MgZrN2 [I41/amd] by full matrix elements in PBEsol, on HSE06's bands -> electron mobility calculated with full electron–phonon matrix elements 510 cm²/(V s), μ_h from full matrix elements 150 cm²/(V s)
CsPZn [#194] by full matrix elements in PBEsol, on HSE06's bands -> electron mobility calculated with full electron–phonon matrix elements 130 cm²/(V s)